First-principles data

| compound | space group | system | functional | result |
|---|---|---|---|---|
| K₂Ca₂Si₂O₇ | C2/m | - | DFT-r2SCAN | volume 15 Å³ per atom |
| NiS6F2 | C2/m | (11-1) surface, ending in 2 S over F | r²SCAN+rVV10 | surface energy 0.2 J/m² |